[r²SCAN+rVV10] calcium lanthanum selenide (CaLa2Se4) (space group I-42d, #122), (112) surface: surface energy = 0.77 J/m²
[r2SCAN] magnesium hafnium palladium antimonide (Mg8HfPd40Sb7) (space group I4/mmm, #139), (110) surface: surface energy = 1.40 J/m²
[CHGNet 0.3.0 (machine-learned potential)] hafnium manganese oxide (HfMnO4) (space group P2/c, #13), (010) surface, slab thickness = 10.3 Å (remark: not the ground state): surface energy = 0.80 J/m²
[r²SCAN+rVV10] ordered MgTe0.25Se0.75 (230) surface (space group Pmn21, #31): surface energy = 0.55 J/m²
[r²SCAN+rVV10] Cd-In-Sn-Bi compound CdIn2SnBi4 (space group I-42m, #121), (110) surface: surface energy = 0.44 J/m²
[r²SCAN+rVV10] barium calcium molybdenum oxide (Ba2CaMoO6) (space group I4/m, #87), (110) surface: surface energy = 1.15 J/m²
[r2SCAN] CuSbTe2 (01-11) surface (space group P3m1, #156): surface energy = 0.21 J/m²
[PET-OMat-S (machine-learned potential)] Mg-Pt-Pd-Au compound Mg4Pt2PdAu (space group R-3m, #166), (10-10) surface, slab thickness = 6.5 Å: surface energy = 1.21 J/m²
[r²SCAN+rVV10] LiAsF6·3H2O (30-31) surface (space group P63mc, #186): surface energy = 0.27 J/m²
[r2SCAN] ordered Mg0.4Cd0.2Zn0.4Se (152) surface (space group Imm2, #44): surface energy = 0.45 J/m²
[r2SCAN] Ni6SiO8 (space group Fm-3m), (100) surface: surface energy = 1.10 J/m²
[r2SCAN] cubic perovskite BaMoO3 (210) surface: surface energy = 1.47 J/m²
[r2SCAN] calcium rhodium boride (CaRh3B2) (space group P6/mmm, #191), (20-21) surface: surface energy = 1.85 J/m²
[HSE12s] Pt4CuSn (space group C2/m), (100) surface, 8.8 Å film (remark: doubtful: it includes the strain energy of another functional's geometry): surface energy = 1.44 J/m²
[PBEsol] rocksalt CrN (001) surface, slab thickness = 6.1 Å (remark: not the ground state): surface energy = 0.95 J/m²
[r2SCAN] hafnium ruthenium germanide (HfRuGe) (space group P-62m, #189), (21-31) surface: surface energy = 2.15 J/m²